1. MnCo in #221: LDA (VWN) total spin moment 3.99 μB per formula unit
2. MnFe4Pt3Pd4 in Pmmm: DFT-PBEsol (remark: not the ground state) magnetic moment per formula unit 18.13 μB
3. wurtzite-stannite Cu2MgSiSe4: HSEsol magnetic moment 0.00 μB/formula unit
4. TlC19F5 in P3: r2SCAN+rVV10 total spin moment per formula unit 0.00 μB